Computed values

Compound  Symmetry  Theory  r2SCAN gap with SOC [eV]
F6 Ge1 Si1  Fmmm  r2SCAN+SOC  4.83